DFT results

MS-B86bl gives Ru$_{6}$GaGe (No. 187) (remark: doubtful: the cell and its end members may not have kept one structure) an energy of mixing from Ru3Ge and Ru3Ga in the P63/mmc structure of 0.722 meV/atom.